Be2Si2PBi3 (C2) / r2SCAN-L / V/N: 24.2 Å³/atom